Calculated properties

Calculations on YMg2Al5 in I4/mmm with r2SCAN yield a L* (CIELAB colour) of 87, a CIELAB a* of -2, a b* coordinate in CIELAB colour space of -1 and a C* (CIELAB color) of 2.